{"formula": "MgMn2F6", "sg": "R-3", "xc": "DFT-PBEsol", "unit-cell volume (hexagonal axes) [Å³]": 411.7, "number of formula units Z": 3, "volume per atom [Å³]": 15.25}
{"formula": "PdNb2Se6", "sg": "C2/m", "xc": "optB88-vdW", "unit-cell volume [Å³]": 415.7, "number of atoms in the cell": 18, "volume per atom [Å³]": 23.09}
{"formula": "LiErS2", "sg": "R-3m", "xc": "DFT-PBEsol", "unit-cell volume (hexagonal axes) [Å³]": 230.6, "number of atoms in the cell": 12}
{"formula": "corundum-type V2O3", "sg": "R-3c", "xc": "B3LYP", "unit-cell volume (hexagonal axes) [Å³]": 309.6, "number of atoms in the cell": 30, "volume per atom [Å³]": 10.32}
{"formula": "Pb2CO2", "sg": "I-4m2", "xc": "MACE-MPA-0+D3(BJ) (machine-learned potential)", "unit-cell volume [Å³]": 168.1, "number of atoms in the cell": 10}
{"formula": "RbTiO(PO4)", "sg": "Pna21", "xc": "rVV10", "unit-cell volume [Å³]": 913.9, "number of formula units Z": 8}
{"formula": "CuVO3", "sg": "Im-3", "xc": "DFT-r2SCAN", "unit-cell volume [Å³]": 375.2, "number of atoms in the cell": 40}
{"formula": "LiRuZnSb", "sg": "F-43m", "xc": "r2SCAN+rVV10", "unit-cell volume (Z = 4) [Å³]": 241.3, "volume per atom [Å³]": 15.08}
{"formula": "GeSb2Se4", "sg": "R3m", "xc": "rev-vdW-DF2", "unit-cell volume (hexagonal axes) [Å³]": 547.2, "number of atoms in the cell": 21}
{"formula": "Hg3Zn2S2Te3", "sg": "Imm2", "xc": "PET-OMat-S (machine-learned potential)", "unit-cell volume [Å³]": 591.3, "number of atoms in the cell": 20}
{"formula": "K2AgSb", "sg": "Cmcm", "xc": "DFT-HSE06", "unit-cell volume (16 atoms) [Å³]": 559.0}
{"formula": "PbHf4SnN3", "sg": "R3m", "xc": "DFT-r2SCAN", "unit-cell volume (hexagonal axes, 27 atoms) [Å³]": 449.8}
{"formula": "zinc-blende ZnO", "xc": "DFT-PBEsol", "unit-cell volume [Å³]": 94.74, "number of formula units Z": 4}
{"formula": "InGa3N3As", "sg": "Cm", "xc": "DFT-r2SCAN", "unit-cell volume (Z = 2) [Å³]": 239.7}
{"formula": "PuRuGaH2", "sg": "Cmcm", "xc": "DFT-r2SCAN", "unit-cell volume (Z = 4) [Å³]": 249.2}
{"formula": "rock-salt AlN", "xc": "DFT (LDA)", "unit-cell volume (8 atoms) [Å³]": 64.86}
{"formula": "InAl3P4", "sg": "P63mc", "xc": "DFT-HSE06", "unit-cell volume [Å³]": 346.9, "number of formula units Z": 2, "volume per atom [Å³]": 21.68}
{"formula": "LiNa2BN2", "sg": "I4/mmm", "xc": "WC", "unit-cell volume (Z = 2) [Å³]": 161.0}
{"formula": "AgCrO2", "sg": "Cmcm", "xc": "MACE-MPA-0 (machine-learned potential)", "unit-cell volume (16 atoms) [Å³]": 203.3}
{"formula": "IrFeCoSi", "sg": "F-43m", "xc": "MACE-MPA-0 (machine-learned potential)", "unit-cell volume (Z = 4) [Å³]": 198.3, "volume per atom [Å³]": 12.40}
{"formula": "CaSc2Cu3", "sg": "P4/mmm", "xc": "DFT-r2SCAN", "unit-cell volume [Å³]": 110.6, "number of formula units Z": 1}
{"formula": "wurtz-stannite AgCd2GaS4", "xc": "AM05", "unit-cell volume (16 atoms) [Å³]": 368.5}
{"formula": "ScIn2GaN4", "sg": "Cmmm", "xc": "DFT-PBE", "unit-cell volume (32 atoms) [Å³]": 382.4}
{"formula": "SrLa2Se2F4", "sg": "I4/mmm", "xc": "SevenNet-0+D3(BJ) (machine-learned potential)", "unit-cell volume (Z = 2) [Å³]": 339.2}